Simulation summary

amorphous Si64Sr29Ti7 oxynitride with 30% N / HSE06 (remark: a learned potential made the glass) / calculated band gap (tail states included) 3.486 eV
amorphous Si68Y25Al7 oxide / r2SCAN (remark: a learned potential made the glass) / calculated band gap (tail states included) 4.757 eV
amorphous Al57Si26Y17 oxide / HSE06 (remark: a learned potential made the glass) / calculated band gap (tail states included) 5.447 eV